Simulation summary

1. TlTcO$_3$ in Fd$\bar{3}$m: PBEsol volume of the conventional unit cell 1098 Å³, number of atoms in the cell 80
2. Na3SbO4 in P-43n: r2SCAN unit cell volume (16 atoms) 237.7 Å³, volume per atom 14.85 Å³
3. CaMg$_2$CdTe$_3$Se in Cmcm: PET-OMat-S (machine-learned potential) volume of the unit cell 881.4 Å³, number of atoms in the cell 32
4. BaGaGe in P$\bar{6}$m2: r²SCAN+rVV10 unit-cell volume 81.75 Å³, number of formula units Z 1, volume per atom 27.25 Å³
5. Hf$_2$Au in I4/mmm: PBEsol unit cell volume (Z = 2) 119.0 Å³
6. Zr$_2$Ni$_2$InSb in I$\bar{4}$2d: r2SCAN cell volume V (24 atoms) 456.5 Å³, volume per atom 19.02 Å³
7. Cs$_2$CaPd$_3$F$_{12}$ in R$\bar{3}$m: r2SCAN unit cell volume (hexagonal axes, Z = 3) 969.8 Å³, volume per atom 17.96 Å³
8. Sc$_3$Al$_5$O$_{12}$ in Ia$\bar{3}$d: r2SCAN unit cell volume 1589 Å³, number of atoms in the cell 160
9. Li$_3$SrNbN$_3$ in R$\bar{3}$: r2SCAN unit cell volume (hexagonal axes) 641.8 Å³, number of formula units Z 6
10. ScInN$_2$ in R$\bar{3}$m: PBEsol volume of the unit cell (hexagonal axes) 142.1 Å³, number of formula units Z 3
11. V4AuSnC2 in P-6m2: PET-OMAD-S (machine-learned potential) unit cell volume 100.4 Å³, number of formula units Z 1
12. Mg(SCN)$_2$ in C2/m: LDA cell volume 213.5 Å³, number of formula units Z 2, volume per atom 15.25 Å³
13. Al$_2$Sc$_2$Zr in I4/mmm: r²SCAN+SOC volume of the unit cell (10 atoms) 205.4 Å³
14. Tl$_3$Cu$_2$SnBr$_9$ in P$\bar{3}$m1: r²SCAN+rVV10 cell volume V 426.3 Å³, number of atoms in the cell 15
15. CrNi$_6$Zn$_3$ in P2$_1$/m: r2SCAN cell volume V (20 atoms) 227.4 Å³
16. Mn$_5$NiPd$_6$ in Immm: r2SCAN unit cell volume 345.8 Å³, number of atoms in the cell 24, volume per atom 14.41 Å³